Calculated properties

monoclinic CdO4Ru (space group P2/c, #13) was studied in r2SCAN, where its net magnetic moment equals 0.0 μB per atom.